Simulation summary

DFT-r2SCAN run on CrCoAl12 in Amm2 finished: bulk modulus B_0 = 108 GPa
r²SCAN+rVV10 run on LaEu2SnN in P4/mmm, no. 123 finished: mean ε2 over 800–2500 nm (interband only, no Drude term) = 16
r²SCAN+rVV10 shifted to the HSE06 gap run on Ca3P2 in C2/m finished: calculated onset energy in excess of the band gap E_g = 0.29 eV, E_onset (direct absorption, α = 10/μm) = 2.90 eV, coefficient of direct absorption for 589 nm light = 0.00 per μm, limiting efficiency of a 0.5-micrometre-thick solar cell based on the direct absorption spectrum = 8.1 %
DFT-r2SCAN run on CePu4Co3 in P4/mbm, no. 127 finished: saturation magnetization = 0.023 T, spin polarization at the Fermi level = -23 %
DFT-r2SCAN run on Pb on AlGaAs2(110) finished: energy per unit interface area = 0.622 J/m²
DFT-r2SCAN run on Mg5AgAu2 in Pbam, no. 55 finished: electric field gradient (EFG) V_zz at silver nuclei = -2.56 ×10²¹ V/m²
DFT-PBEsol run on ZnSc2GeN4 in Pm, no. 6 finished: volume per atom = 12.8 Å3/atom
DFT-r2SCAN run on Ca3Mg2As2S2 in C2/m, no. 12 finished: E_form = -1.59 eV per atom
DFT-r2SCAN run on In3GaAlP5 in Imm2, no. 44 finished: conduction-band effective mass = 0.14 m0
DFT-r2SCAN run on Cr8InGa in P4/m, no. 83 finished: density of states N(E) averaged over approximately E_F ± 0.2 eV = 0.099 states/eV per atom, maximum local spin moment = 2.354 Bohr magnetons
DFT-HSE06 run on Hg2GeO4 in Fddd finished: high-frequency dielectric constant ε_∞ = 4.14, refractive index n = 2.03, double refraction = 0.238, sub-bandgap reflectance = 0.116, electronic polarisability = 12.7 Å³ per formula unit
r²SCAN+rVV10 run on Fm-3m Au(111) on R-3c LaAlO3(11-20) (remark: this method failed a lab check: work of separation) finished: ideal work of separation = 0.815 J/m²
DFT-r2SCAN run on Y6GeAs3S2 in C2/m finished: occupied As 4s band center relative to the Fermi level = -11.07 eV, number of 4p electrons per arsenic atom in filled states = 4.0, occupied As 4p band center relative to the Fermi level = -2.96 eV, number of 3p electrons per sulfur atom in filled states = 4.7, occupied S 3p band center relative to the Fermi level = -4.92 eV
DFT-r2SCAN run on YRuRhB2 in I-4m2, no. 119 finished: real part of the dielectric function at 633 nm = 4.3, imaginary part of the dielectric constant at a wavelength of 633 nm = 13
DFT-HSE06 run on AlAs, As vacancy defect neighboring O incorporated on the As sublattice (remark: the host may rearrange around O_As–v_As(0); O_As–v_As can rearrange into a lower defect) finished: binding energy of the complex (energy cost of separating the pair) for O_As[+] + Vac_As[−] -> (O_As-Vac_As)[0] = 1.31 eV
DFT-HSE06 run on rhombohedral K2Sn2O3 (01-12) surface, Sn2O2 termination above K2O, from the bulk band edges finished: surface IP = 3.67 eV